Computed values

Crystal & Symmetry & Method & Remark & Result \\
\hline
RuZr$_{4}$ & I4/m, tetragonal & r2SCAN & - & total magnetization 0.00 μB per formula unit \\
GaAl$_{3}$InIrNd & Fmmm, orthorhombic & r2SCAN & not the ground state & total spin moment 3.22 μB/formula unit \\
Ni$_{3}$Fe$_{3}$Sb$_{2}$As & P$\bar{6}$, hexagonal & PBEsol+SOC & not the ground state & magnetic moment 7.32 μB/formula unit \\
CaNi4Si2 & I4/mcm & r2SCAN & - & net magnetic moment 0.00 μB/formula unit \\
Cr$_{2}$MnK$_{2}$S$_{6}$ & Cm, monoclinic & r2SCAN & the magnetic order is undecided & M$_{tot}$ per f.u. 9.00 Bohr magnetons \\
VSnGe & P3212 & PBEsol+SOC & - & total magnetic moment 0.30 μB per formula unit \\
MnFeTi4O8 & F-43m & PBE & another spin order may be lower & M$_{tot}$ per f.u. 5.89 Bohr magnetons \\
K2MnI6 & P21/c & r2SCAN+U+rVV10 & - & magnetic moment 3.00 μB/formula unit \\
RuTi$_{2}$O$_{6}$ & P2$_{1}$/c, monoclinic & r2SCAN & - & net moment 0.00 μB/formula unit \\
Ru3HgC & Pm-3m & PBEsol & doubtful & net magnetic moment 0.01 μB per formula unit \\
Al$_{3}$Ir$_{4}$RbSb & P4/nmm, tetragonal & r2SCAN+rVV10 & - & net moment per formula unit 0.00 μB \\
Ni$_{5}$Co$_{8}$B$_{4}$ & Cmmm, orthorhombic & PBE & another spin order may be lower & total magnetic moment 9.64 μB per formula unit \\
PdCo$_{2}$Fe$_{5}$ & I$\bar{4}$m2, tetragonal & r2SCAN-L & another spin order may be lower & total magnetic moment per formula unit 17.04 μB \\
manganese(III) arsenate & P2$_{1}$/c, monoclinic & r2SCAN+U & - & magnetic moment 4.00 μB per formula unit \\
AuPb3 & I-42m & r2SCAN+rVV10 & - & total magnetic moment per formula unit 0.00 μB \\
Eu3In2P4 & Pnnm & PBE+D3 & - & magnetic moment 20.92 μB/formula unit \\
FeCdSe$_{2}$ & Cm, monoclinic & PBEsol & - & magnetic moment per formula unit 0.00 μB \\
Sb$_{3}$AsTe$_{3}$ & P2$_{1}$/m, monoclinic & r2SCAN+rVV10 & - & magnetic moment 0.00 μB per formula unit \\
PtLaSr & Cmcm, orthorhombic & PBE & - & M$_{tot}$ per f.u. 0.00 Bohr magnetons \\
BiRuPb$_{2}$O$_{6}$ & Fm$\bar{3}$m, cubic & HSE03 & another spin order may be lower & magnetic moment 3.0 μB/formula unit \\
W$_{2}$HgSmO$_{8}$ & P2$_{1}$/c, monoclinic & r2SCAN+rVV10 & 4f moments left out & magnetic moment 0.00 μB/formula unit \\
AuBaO$_{2}$ & C2/m, monoclinic & r2SCAN & - & total spin moment 0.00 μB per formula unit \\
Zn$_{2}$Ir & P4/mmm, tetragonal & r2SCAN & - & total spin moment per formula unit 0.00 μB \\
InNi$_{3}$ & P6$_{3}$/mmc, hexagonal & MS0 & other calculations of this phase find no net moment & magnetic moment 1.43 μB per formula unit \\
InCa$_{3}$ & Fm$\bar{3}$m, cubic & PBE & - & net moment 0.00 μB/formula unit \\
CsVSe2 & C2/c & LDA & - & total magnetic moment per formula unit 0.67 μB \\
Mo$_{3}$In$_{17}$AsO$_{36}$ & P1, triclinic & HSE06 & - & M$_{tot}$ per f.u. 0.00 Bohr magnetons \\
V$_{4}$EuCs$_{2}$O$_{12}$ & P4/mmm, tetragonal & r2SCAN & - & net magnetic moment 7.00 μB per formula unit \\
Sc6Fe2Bi & Immm & r2SCAN & - & magnetic moment per formula unit 1.33 μB \\
GaZn$_{2}$AgSe$_{4}$ & I$\bar{4}$, tetragonal & r2SCAN & - & total spin moment 0.00 μB/formula unit \\
bismuth manganite & P2$_{1}$/c, monoclinic & r2SCAN+U & - & net magnetic moment 4.0 μB per formula unit \\
Zn$_{3}$Cu$_{2}$Ni$_{2}$Ge & Pn$\bar{3}$m, cubic & r2SCAN+rVV10 & - & net moment per formula unit 0.00 μB \\